First-principles data

According to revPBE+D3, A15 V3Sn (space group Pm-3n) has a spin moment of V of 0.00 μB.